Ca₅Ga₆O₁₄ [Cmc2₁, No. 36] by r2SCAN meta-GGA => isochoric specific heat at 298 K 0.571 J/(g K)
SrMn2F6 [P-31m] by r2SCAN+U => isochoric specific heat at 298 K 0.641 J/(g K)
Ca₂Mn₂O₂SeS [Cm, No. 8] by r2SCAN meta-GGA => isochoric specific heat at 298 K 0.527 J/(g K)
Nb₂Co₂InSb [I-42d, No. 122] by r2SCAN meta-GGA => isochoric specific heat at 298 K 0.256 J/(g K)
scheelite-type SmAsO₄ by r2SCAN meta-GGA => isochoric specific heat at 298 K 0.379 J/(g K)
BAsO₃ [P2₁/c, No. 14] by r2SCAN+rVV10 => isochoric specific heat at 298 K 0.585 J/(g K)
Tl4V2O7 [P-3m1] by r2SCAN meta-GGA => isochoric specific heat at 298 K 0.256 J/(g K)
C₇H₇CoNO₆ [C2/c, No. 15] by r2SCAN+rVV10 => isochoric specific heat at 298 K 0.937 J/(g K)
YO(NO3) [Pcca] by r2SCAN+rVV10 => isochoric specific heat at 298 K 0.589 J/(g K)
Li₃FeN₂ [Ibam, No. 72] by r2SCAN meta-GGA => isochoric specific heat at 298 K 1.03 J/(g K)
Na₃Mg₂P₅O₁₆ [P2/c, No. 13] by r2SCAN meta-GGA => isochoric specific heat at 298 K 0.806 J/(g K)
Y₄AgBiS₈ [R3m, No. 160] by r2SCAN+rVV10 => isochoric specific heat at 298 K 0.348 J/(g K)
Th(AsO₄)F [C2/m, No. 12] by r2SCAN meta-GGA => isochoric specific heat at 298 K 0.344 J/(g K)
SrBiO2Br [Cmcm] by r2SCAN meta-GGA => isochoric specific heat at 298 K 0.269 J/(g K)
BaAg2TiS4 [I222] by r2SCAN meta-GGA => isochoric specific heat at 298 K 0.348 J/(g K)
Dy₄B₆O₁₅ [C2/c, No. 15] by r2SCAN meta-GGA => isochoric specific heat at 298 K 0.383 J/(g K)
Ni₅O₆ [C2/m, No. 12] by r2SCAN+U => isochoric specific heat at 298 K 0.545 J/(g K)
Rb₄SnO₄ [P-1, No. 2] by r2SCAN meta-GGA => isochoric specific heat at 298 K 0.381 J/(g K)
Li₂MgGeO₄ [Pmn2₁, No. 31] by r2SCAN meta-GGA => isochoric specific heat at 298 K 0.801 J/(g K)
Sr2AuBi [Fm-3m] by r2SCAN+rVV10 => isochoric specific heat at 298 K 0.169 J/(g K)
LiGaSi [F-43m] by r2SCAN meta-GGA => isochoric specific heat at 298 K 0.621 J/(g K)
galena (PbS) [Fm-3m, No. 225] by r2SCAN+rVV10 => isochoric specific heat at 298 K 0.202 J/(g K)
BaSrAuAs [F-43m] by r2SCAN+rVV10 => isochoric specific heat at 298 K 0.198 J/(g K)
SrSn₃S₄ [Pm, No. 6] by r2SCAN+rVV10 => isochoric specific heat at 298 K 0.331 J/(g K)